Calculated properties

| Crystal | Symmetry | Method | Remark | Result |
|---|---|---|---|---|
| Cu2InAlO4 | P-3m1, no. 164 | MACE-MPA-0 (machine-learned potential) | - | conventional cell volume (8 atoms) 98.16 Å³ |
| SnN | P-62m | PBEsol | - | conventional cell volume (6 atoms) 85.40 Å³; volume per atom 14.23 Å³ |
| InGa5N5Sb | P3m1, no. 156 | HISS | - | conventional cell volume (12 atoms) 175.2 Å³; volume per atom 14.60 Å³ |
| InSbCl6 | P312 | rVV10 | - | conventional cell volume (Z = 1) 227.0 Å³ |
| Sr4Nb3SbO14 | Cm, no. 8 | r²SCAN | - | conventional cell volume (44 atoms) 616.8 Å³ |
| ordered Cs0.5Rb0.5O | Imm2, no. 44 | MACE-MPA-0 (machine-learned potential) | - | conventional cell volume 207.6 Å³; number of atoms in the cell 8; volume per atom 25.95 Å³ |
| rutile SnO2 | - | PBEsol | - | conventional cell volume (6 atoms) 73.06 Å³ |
| WCdInF6 | P312, no. 149 | MS-PBEl | doubtful: it relaxed to a cell whose proportions differ from the given one's by over 8% | conventional cell volume 218.0 Å³; number of formula units Z 1 |
| Li2SbNbO6 | R3, no. 146 | PET-OMat-S (machine-learned potential) | - | conventional cell volume (hexagonal axes) 325.1 Å³; number of formula units Z 3; volume per atom 10.84 Å³ |
| CaSb2 | P21/m | HSE06 | doubtful: this method may have relaxed the cell to another structure than the given one | conventional cell volume 174.9 Å³; number of atoms in the cell 6 |
| InF3 | R-3c | vdW-DF3-opt2 | - | conventional cell volume (hexagonal axes) 346.1 Å³; number of formula units Z 6; volume per atom 14.42 Å³ |
| Rb2GeI2Br2 | I4/mmm | r2SCAN+rVV10 | - | conventional cell volume 536.5 Å³; number of formula units Z 2; volume per atom 38.32 Å³ |
| In6S7 | P21/m | r²SCAN | - | conventional cell volume (26 atoms) 609.2 Å³ |
| Pr3Ni3Sb4 | I-43d, no. 220 | r²SCAN | - | conventional cell volume 911.2 Å³; number of atoms in the cell 40; volume per atom 22.78 Å³ |
| V2WMo | Fm-3m, no. 225 | HSEsol | - | conventional cell volume 222.1 Å³; number of formula units Z 4; volume per atom 13.88 Å³ |
| In3AlN2P2 | Cm, no. 8 | PBEsol | doubtful: it relaxed to a cell whose proportions differ from the given one's by over 8% | conventional cell volume 296.0 Å³; number of atoms in the cell 16 |
| AuScO3 | C2/c, no. 15 | PBEsol | - | conventional cell volume (Z = 4) 253.7 Å³ |
| La5Sn3 | P6_3/mcm, no. 193 | PBE | - | conventional cell volume (16 atoms) 551.7 Å³ |
| D1a MoNi4 | - | r²SCAN | - | conventional cell volume (Z = 2) 113.2 Å³ |
| Lu2Co3Ga | P63/mmc | r²SCAN | - | conventional cell volume (12 atoms) 187.0 Å³ |
| YGaS3 | Ama2 | r2SCAN+rVV10 | - | conventional cell volume 506.4 Å³; number of formula units Z 4 |
| Sc3NiAl3Si2 | P-62m, no. 189 | r²SCAN | - | conventional cell volume (9 atoms) 147.9 Å³ |
| cubic BaF2 | Fm-3m, no. 225 | PET-MAD (a learned potential that was trained on r2SCAN), at its own relaxed structure and not DFT's | - | conventional cell volume (12 atoms) 237.2 Å³ |
| Li2InRhO4 | P2/m | r²SCAN | - | conventional cell volume 80.80 Å³; number of atoms in the cell 8 |
| MgBe2BP2O8(PO4) | P1, no. 1 | HSE06 | - | conventional cell volume (Z = 1) 208.4 Å³; volume per atom 10.97 Å³ |
| alpha-quartz SiO2 | P3221 | PBEsol | - | conventional cell volume 116.1 Å³; number of atoms in the cell 9; volume per atom 12.90 Å³ |
| Ti4TaIr | C2/m, no. 12 | r²SCAN | - | conventional cell volume 195.5 Å³; number of formula units Z 2 |
| Hf2PdAg3 | P4mm | optPBE-vdW | - | conventional cell volume (Z = 1) 110.6 Å³ |
| FeBiTe | P21/c | PET-OMat-S (machine-learned potential) | - | conventional cell volume 262.9 Å³; number of atoms in the cell 12 |
| CaMgScIn | F-43m | LDA | - | conventional cell volume (Z = 4) 374.3 Å³ |
| Pd4Cu | Fmmm, no. 69 | HSE06 | - | conventional cell volume (Z = 4) 287.9 Å³ |
| RbKO | Pnma, no. 62 | r²SCAN | - | conventional cell volume (12 atoms) 254.9 Å³ |